DFT results

CuZnS2 (C2/m) was studied in PW91, where its volume of the conventional unit cell (Z = 2) equals 137.9 Å³.
L12 Ag3In was studied in MACE-MPA-0 (machine-learned potential), where its volume of the conventional unit cell (4 atoms) equals 75.97 Å³.
Ta3C2 (R-3m) was studied in r2SCAN, where its volume of the conventional unit cell (hexagonal axes, Z = 3) equals 190.8 Å³.
Within r2SCAN+D3(BJ), mercury monobromide (I4/mmm) is found to have a volume of the conventional unit cell of 243.1 Å³ and a number of atoms in the cell of 8.
Within HSE06+D3(BJ), PtSn2Se6 (R-3) is found to have a volume of the conventional unit cell (hexagonal axes, 27 atoms) of 621.9 Å³.
Within r2SCAN, Hf2Re4Si5 (Ibam) is found to have a volume of the conventional unit cell (44 atoms) of 638.9 Å³.
MnCo (Pm-3m) was studied in LDA, where its volume of the conventional unit cell equals 21.52 Å³ and its number of formula units Z equals 1.
Mg6Si2N (Fm-3m) was studied in PBEsol, where its volume of the conventional unit cell equals 602.3 Å³ and its number of atoms in the cell equals 36.